DFT results

- alpha-Ti in P63/mmc: DFT-r2SCAN unit-cell volume (2 atoms) 34.60 Å³, volume per atom 17.30 Å³
- Al1 Ga1 In8 Sb10 in Cm: DFT-r2SCAN volume of the conventional unit cell 1357 Å³, number of atoms in the cell 40, volume per atom 33.92 Å³
- C2 Ge1 Si1 in P-4m2: DFT-r2SCAN volume of the unit cell 44.40 Å³, number of atoms in the cell 4
- Ir3 Pt3 Zr2 in P4mm: DFT-r2SCAN cell volume 126.6 Å³, number of formula units Z 1